DFT results

crystal & space group & functional & mean phonon frequency ⟨ω⟩ for Al atoms [cm⁻¹] & mean phonon frequency ⟨ω⟩ for Si atoms [cm⁻¹] & mean phonon frequency ⟨ω⟩ for O atoms [cm⁻¹] \\
\hline
sillimanite (Al2SiO5) & Pnma & DFT (r2SCAN) & 449 & 607 & 539 \\